Computed values

formula	space group	system	experiment	method	remark	result
CaY2O4(311)	Fd-3m	terminated by half a plane of Y over 3 O	-	r²SCAN	-	perpendicular relaxation of the outermost yttrium atoms away from the slab's central plane -0.05 Å
La4O4TeS	P-3m1	-	-	HSE	-	E_f -3.20 eV atom⁻¹
cubic Si(100)/cubic Ge(100) heterointerface, coincidence cell 2	-	-	the interface of Si with Ge: valence band offset 0.81 eV (Ge's edge is the higher, strained Ge on (001) Si)	r2SCAN+rVV10 with HSE06 band edges	-	VBM of the film relative to the substrate -0.90 eV
C6H18I6N2Pb	P2_1/c	-	-	r2SCAN+rVV10	-	conduction-band mass along the layers 0.38 m₀; m*_DOS (electrons) 1.0 m₀; effective conduction band density of states (300 K) 2.5e+19 cm⁻³; energy separation between the two lowest conduction bands 0.10 eV; valence-band hole effective mass 0.71 m₀; in-plane hole effective mass 0.50 m₀
Y5Bi4Se(110)	I4/m	terminated by YBi over Bi	-	r2SCAN+rVV10	-	perpendicular relaxation of the outermost yttrium atoms away from the slab's central plane -0.29 Å; perpendicular relaxation of the outermost bismuth atoms away from the slab's central plane 0.20 Å
C2H7N3Se2	P-1	-	-	r2SCAN+D3(BJ)	doubtful	directional harmonic mean hole mass ⟨1/m_h*⟩⁻¹ 2.763 m₀
Nb2Co2GaAs	I-42d	-	-	GGA-PBEsol	doubtful	m_e* 0.28 m₀
orthorhombic TaNi3(010) covered by orthorhombic WTe2(001)	-	-	-	r2SCAN+rVV10	-	W_sep 1.79 J/m²; shortest film–substrate distance 2.44 Å; contact potential difference Φ(film) − Φ(substrate) -0.15 eV
PZO (PbZrO3)	P4mm	-	-	HSE	-	theoretical minimum direct band gap 3.73 eV; theoretical electronic band gap E_g with SOC included 2.91 eV; theoretical SOC-corrected minimum direct gap 3.45 eV
ordered TiMnRhGe0.5Si0.5	P-4m2	-	-	r²SCAN	-	theoretical a_V (lowest direct gap) -1.68 eV; hydrostatic bulk modulus 231 GPa
TlNbI6	R3	-	-	r2SCAN+rVV10	-	magnetization M 0.00 μB/atom
CaRh3ZnSi	P-6m2	-	-	r²SCAN	-	product of resistivity and electron mean free path along the least favourable axis 26.9 ×10⁻¹⁶ Ω m²
HfNb3Zn8	P3m1	-	-	r²SCAN	-	elastic tensor component C11 253 GPa; elastic tensor component C12 78.6 GPa; elastic tensor component C13 96.4 GPa; elastic tensor component C33 244 GPa; elastic tensor component C44 87.5 GPa; elastic tensor component C14 -1.0 GPa
ordered NbW0.5Mo1.5	Cmm2	-	-	r²SCAN	-	intrinsic resistivity at 300 K 7.9 uOhm cm
Ca3AgAl3Si2	P-62m	-	-	r²SCAN	-	cell volume per atom 20.6 Å3/atom
Pb3O2Br2	Pnma	-	-	an optimally tuned hybrid with spin-orbit coupling	-	theoretical energy band gap 3.78 eV
Bi3AsSe3Te3	R3m	-	-	r2SCAN+D3(BJ)	-	E_f -0.27 eV atom⁻¹
monoclinic aluminum niobate	C2/m	-	-	r²SCAN	-	cell volume per atom 11.7 Å3/atom
Cs3Ag2HgCl9	P-3m1	-	-	r2SCAN+rVV10	-	interband ε_2 at 0.5 eV 20; interband ε_2 at 0.75 eV 6.8; interband ε_2 at 1 eV 2.2; interband ε_2 at 1.25 eV 0.90; interband ε_2 at 1.5 eV 1.4; interband ε_2 at 2 eV 0.76
CuZnSn	F-43m	-	-	r2SCAN, for the best-conducting or the mean polarisation	above a zero of ε1 at 1.97 eV that is too damped to count	lowest plasmon energy ħω_p (highest-conductivity or averaged polarization) 13.79 eV
ZrH2I2Br2	C2/m	-	-	r2SCAN+rVV10	-	mean Bader effective charge Q_B of Zr 2.12 e; mean Bader effective charge Q_B of H -0.01 e; mean Bader effective charge Q_B of I -0.49 e; mean Bader effective charge Q_B of Br -0.56 e
Y6BiP3S2	C2/m	-	-	r²SCAN	-	shortest Y–P bond length 2.74 Å; shortest Y–S bond length 2.84 Å; shortest Y–Bi bond length 3.00 Å
Ta4ZnPbC2	P-6m2	-	-	RPA@r2SCAN	-	E_f -0.32 eV atom⁻¹
CuAu8Si2	Immm	-	-	r²SCAN	-	EFG tensor eigenvalue V_zz for Cu -1.72 ×10²¹ V/m²; η_Q(Cu) 0.23; Cu quadrupolar coupling constant C_Q (absolute value) 9.17 MHz; highest zero-field quadrupole resonance frequency of the Cu nuclei 4.62 MHz; EFG tensor eigenvalue V_zz for Si -1.63 ×10²¹ V/m²; η_Q(Si) 0.77